| formula | symmetry | functional | result |
|---|---|---|---|
| LaYAc2O6 | P21/c | r²SCAN | conventional cell volume 341.2 Å³; number of atoms in the cell 20 |
| CsKLu2P2O | I4mm | r²SCAN | conventional cell volume (Z = 2) 367.7 Å³; volume per atom 26.26 Å³ |
| SrGa2(SeO3)4 | P-1 | r²SCAN | conventional cell volume (Z = 2) 523.6 Å³ |
| Rb2PrInCl6 | P21/c | r2SCAN+rVV10 | conventional cell volume (20 atoms) 666.8 Å³; volume per atom 33.34 Å³ |
| MgY2Al | Fm-3m | OFR2 | conventional cell volume 389.7 Å³; number of atoms in the cell 16 |
| AgCu7 | P-6m2 | GFN1-xTB (tight binding) | conventional cell volume (Z = 1) 127.9 Å³; volume per atom 15.99 Å³ |
| Co2ZnSn | I4/mmm | MACE-MPA-0 (machine-learned potential) | conventional cell volume (Z = 2) 107.0 Å³ |
| Pb2BiF7 | Imm2 | r²SCAN | conventional cell volume (20 atoms) 309.6 Å³ |
| RaIn4Se7 | Pc | r²SCAN | conventional cell volume 754.3 Å³; number of atoms in the cell 24 |
| V3Ti | Cmmm | PET-OMat-S (machine-learned potential) | conventional cell volume (Z = 2) 115.4 Å³ |
| BaAg2Si2 | I4/mmm | HSE12s+SOC | conventional cell volume 219.6 Å³; number of atoms in the cell 10 |
| ScSeCl | Pmmn | r2SCAN+D4 | conventional cell volume 149.6 Å³; number of atoms in the cell 6 |
| LaPd2As2 | P4/mmm | r²SCAN | conventional cell volume (5 atoms) 99.57 Å³ |
| V2Mn3Ga | Cmmm | r²SCAN | conventional cell volume (12 atoms) 164.3 Å³ |
| Ir4In3Sn3 | P2/m | r²SCAN | conventional cell volume 194.7 Å³; number of atoms in the cell 10 |
| Ca2Sn2AsP | P4mm | r²SCAN | conventional cell volume (6 atoms) 158.6 Å³ |